Computed values

When CaMg2S3 [P-3m1] is calculated with optB88-vdW, the volume of the unit cell is 118.1 Å³ and the number of formula units Z is 1. When Ge [P4_32_12, tetragonal] is calculated with GFN1-xTB (tight binding), the cell volume V (12 atoms) is 268.4 Å³. We ran r2SCAN meta-GGA on Mn3Cu13 [Im-3m, cubic] and found that its unit-cell volume (Z = 2) is 388.5 Å³ and its volume per atom is 12.14 Å³. When MgSb2Se4 [R-3m] is calculated with r2SCAN+rVV10, the volume of the conventional unit cell (hexagonal axes) is 535.1 Å³ and the number of atoms in the cell is 21. When Pb2SnSiSb4 [I-4, tetragonal] is calculated with HSE06 hybrid DFT, the unit-cell volume is 443.2 Å³ and the number of atoms in the cell is 16. We ran DFT (PBEsol) on Cs2K4I5Br [Amm2, orthorhombic] and found that its volume of the unit cell (24 atoms) is 1125 Å³. When TaRh4Zn2 [Cmmm, orthorhombic] is calculated with r2SCAN meta-GGA, the cell volume is 394.5 Å³ and the number of formula units Z is 4. We ran PET-OMat-S (machine-learned potential) on RuGe [Pm-3m, cubic] and found that its conventional cell volume is 27.97 Å³, its number of formula units Z is 1 and its volume per atom is 13.98 Å³. When La3In2 [Immm, orthorhombic] is calculated with rev-vdW-DF2, the unit cell volume (10 atoms) is 327.0 Å³. When CdHg3Se2Te2 [R3m, rhombohedral] is calculated with r2SCAN meta-GGA, the cell volume V (hexagonal axes, 24 atoms) is 775.6 Å³ and the volume per atom is 32.32 Å³. When CrClF2 [P42/mnm] is calculated with r2SCAN+U, the cell volume V is 227.4 Å³ and the number of formula units Z is 4. We ran PET-OMATPES (a learned potential that was trained on r2SCAN), at its own relaxed structure and not DFT's on MnP-type NiSi and found that its volume of the unit cell (8 atoms) is 95.12 Å³.